DFT results

V2MnB2 (space group P4/mbm, tetragonal) by r²SCAN -> volume of the conventional unit cell (Z = 2) 92.20 Å³
EuB2O2F4 (space group P1, triclinic) by r²SCAN -> volume of the conventional unit cell (Z = 1) 102.1 Å³
CaCuP2O7 (space group P-1, triclinic) by r2SCAN+U -> volume of the conventional unit cell (Z = 2) 253.9 Å³
TaCo6Ge6 (space group P6/mmm) by PBEsol -> volume of the conventional unit cell (Z = 1) 163.5 Å³